SrPd2Zn (C2/m, no. 12), neutral point defect Pd_Sr (20-fold site), 36 atoms per supercell
functional: r²SCAN+SOC
N(E) within ~0.4 eV of EF: 0.290 states/eV per atom

CdI2-type VBr2, 2D sheet, 4-layer stack
functional: LAK
remark: not the ground state
net spin moment: 1.00 μB per atom

Cu2HgSnTe3.6S0.4 (I-42m, no. 121), random mixed crystal
functional: r²SCAN+rVV10
avg. NN spacing (Cu–Te): 2.57 angstrom
avg. NN spacing (Cu–S): 2.28 angstrom
avg. NN spacing (Hg–Te): 2.82 angstrom
avg. NN spacing (Hg–S): 2.65 angstrom
avg. NN spacing (Sn–Te): 2.79 angstrom
avg. NN spacing (Sn–S): 2.51 angstrom

FeMoO3 (P-1)
functional: r²SCAN+U
remark: the magnetic order is undecided
largest site-resolved magnetic moment: 3.38 Bohr magnetons
spontaneous magnetization: 0.00 T
lowest energy among non-FM spin configurations, referenced to FM: -72 meV per magnetic atom